At the r²SCAN level, MoTi₆V₂ (P-1) shows a maximum local spin magnetic moment μ_spin within a sphere of 1.61 μB. At the r²SCAN level, Gd₃O₆Y (Cmc2₁) shows a maximum local spin magnetic moment μ_spin within a sphere of 6.86 μB, a mean spin-splitting energy over the uppermost 1 eV of the occupied bands of 0.021 eV, an average spin splitting in the lowest 1 eV of unoccupied states of 0.010 eV and a relative energy of the lowest-lying non-altermagnetic spin structure (lowest altermagnet taken as zero) of 0.0 meV per magnetic atom. At the r²SCAN+U level, AsCdCoHO₅ (Pnma) shows a maximum local spin magnetic moment μ_spin within a sphere of 2.58 μB, a mean spin-splitting energy over the uppermost 1 eV of the occupied bands of 0.011 eV, an average spin splitting in the lowest 1 eV of unoccupied states of 0.005 eV and a relative energy of the lowest-lying non-altermagnetic spin structure (lowest altermagnet taken as zero) of 0.9 meV per magnetic atom. According to r²SCAN, Co₆Ga₆Zr (Immm) has a maximum local spin magnetic moment μ_spin within a sphere of 1.71 μB and a relative energy of the lowest-lying non-altermagnetic spin structure (lowest altermagnet taken as zero) of -105 meV per magnetic atom. At the r²SCAN level, CLa₆Sn₂ (Fm-3m) shows a maximum local spin magnetic moment μ_spin within a sphere of 0.09 μB. At the r²SCAN level, MgMn₄Pd₅ (Pmmm) shows a maximum local spin magnetic moment μ_spin within a sphere of 4.13 μB. At the r²SCAN level, Gd3CoAl3Si2 (P-62m) shows a maximum local spin magnetic moment μ_spin within a sphere of 7.08 μB. At the r²SCAN level, F₇HgRb₄ (C2/m) shows a maximum local spin magnetic moment μ_spin within a sphere of 0.32 μB. According to r²SCAN+U, AsMgMn₂O₄ (C2/c) has a maximum local spin magnetic moment μ_spin within a sphere of 4.17 μB, a mean spin-splitting energy over the uppermost 1 eV of the occupied bands of 0.020 eV, an average spin splitting in the lowest 1 eV of unoccupied states of 0.033 eV and a relative energy of the lowest-lying non-altermagnetic spin structure (lowest altermagnet taken as zero) of -1.5 meV per magnetic atom. At the r²SCAN level, CrMgZr (P4/nmm) shows a maximum local spin magnetic moment μ_spin within a sphere of 2.54 μB. At the r²SCAN level, NiRh₄Sn₃Sr₂ (P-4m2) shows a maximum local spin magnetic moment μ_spin within a sphere of 0.73 μB. According to r²SCAN, Cu₃F₁₂KRb₄ (I4/mmm) has a maximum local spin magnetic moment μ_spin within a sphere of 1.10 μB. At the r²SCAN level, Ag₄Cl₂F₃ (C2/c) shows a maximum local spin magnetic moment μ_spin within a sphere of 0.22 μB. At the r²SCAN level, CoLuSi (Pnma) shows a maximum local spin magnetic moment μ_spin within a sphere of 0.84 μB, a mean spin-splitting energy over the uppermost 1 eV of the occupied bands of 0.040 eV, an average spin splitting in the lowest 1 eV of unoccupied states of 0.052 eV and a maximum current spin polarization of 14 %. At the r²SCAN level, FeLa₃Si₃ (C2/m) shows a maximum local spin magnetic moment μ_spin within a sphere of 2.61 μB. According to r²SCAN+U, Li4FeIrO6 (C2) has a maximum local spin magnetic moment μ_spin within a sphere of 3.93 μB. According to r²SCAN, AcFeN₂ (P3₁21) has a maximum local spin magnetic moment μ_spin within a sphere of 3.00 μB. According to r²SCAN+U, Ra2GdUO6 (Fm-3m) has a maximum local spin magnetic moment μ_spin within a sphere of 6.84 μB. At the r²SCAN+rVV10 level, GdSb2 (Cmce) shows a maximum local spin magnetic moment μ_spin within a sphere of 7.10 μB and a relative energy of the lowest-lying non-altermagnetic spin structure (lowest altermagnet taken as zero) of -7.9 meV per magnetic atom. At the r²SCAN+U+rVV10 level, CeFeI6 (P-31m) shows a maximum local spin magnetic moment μ_spin within a sphere of 3.65 μB.